cubic manganese oxide (Mn7O12) in Im-3; r²SCAN+U; V_zz(O): -9.87 ×10²¹ V/m²; quadrupole asymmetry parameter for oxygen: 0.61; modulus of the oxygen nuclear quadrupole coupling e²Qq/h: 6.11 MHz; highest-frequency O NQR line: 1.73 MHz